Computed values

LiSr2Fe2N3 in C2/c was studied in r²SCAN+SOC, where its orbital contribution to the Fe magnetic moment with spins oriented along [1 0 −0.69] equals 0.031 μ_B and its Fe orbital moment for magnetization along the b axis equals 0.035 μ_B.
Within r²SCAN, CrPtGa in Cm, monoclinic is found to have an elastic tensor component C44 of 95.1 GPa, an elastic tensor component C55 of 55.4 GPa, an elastic tensor component C66 of 83.6 GPa, an elastic tensor component C15 of -2.5 GPa, an elastic tensor component C25 of -8.4 GPa and an elastic tensor component C35 of -11.4 GPa.